Simulation summary

## CaLaC4 (space group P4/mmm)
r2SCAN, for the best-conducting or the mean polarisation results
photon energy at which transitions between bands give an ε2 of 1 for the best-conducting or the mean polarisation: 1.03 eV
energy of the lowest plasmon for the best-conducting or the mean polarisation: 2.17 eV